| crystal | symmetry | functional | offset of the lowest direct bandgap above the fundamental bandgap in one-shot GW before excitonic corrections [eV] |
|---|---|---|---|
| CaB₂C₆ | Fmm2 | G0W0@r²SCAN | 0.00 |